Simulation summary

With OFR2, we obtain for SnP2S6 (R3, No. 146) a volume of the conventional unit cell (hexagonal axes, Z = 3) of 622.6 Å³. With r²SCAN+rVV10, we obtain for Mn2Na2OS2 (I4/mmm, No. 139) a cell volume of 234.9 Å³, a number of formula units Z of 2 and a volume per atom of 16.78 Å³. Calculations on Pb3MgLi2 (P-3m1, No. 164) with r²SCAN yield a cell volume of 141.9 Å³, a number of atoms in the cell of 6 and a volume per atom of 23.65 Å³. With r²SCAN+D3(BJ), we obtain for As3Se4 (R-3m) a unit cell volume (hexagonal axes) of 474.9 Å³ and a number of atoms in the cell of 21. Calculations on ZnSe with r²SCAN+D3(BJ) yield a unit cell volume of 179.1 Å³ and a number of atoms in the cell of 8. With GGA-PBEsol, we obtain for Ga2ScInO6 (R3, No. 146) a unit cell volume (hexagonal axes, 30 atoms) of 326.5 Å³. With r²SCAN, we obtain for Pd4Nb4Si3Ge (Pm, No. 6) a unit cell volume of 183.2 Å³ and a number of formula units Z of 1. Calculations on FrAuS (Cmcm) with r²SCAN+rVV10 yield a volume of the unit cell of 448.8 Å³, a number of formula units Z of 4 and a volume per atom of 37.40 Å³. With r²SCAN, we obtain for Li3LaAs2 (P-3m1) a cell volume V of 115.7 Å³ and a number of formula units Z of 1. With DFT-LDA, we obtain for HfSSe (P3m1, No. 156) a unit-cell volume of 65.80 Å³, a number of formula units Z of 1 and a volume per atom of 21.93 Å³. With HSE, we obtain for BaGe2 (P6/mmm, No. 191) a cell volume of 84.83 Å³ and a number of formula units Z of 1. With r²SCAN+rVV10, we obtain for TaOF3 (I4/m, No. 87) a unit cell volume (Z = 8) of 532.4 Å³.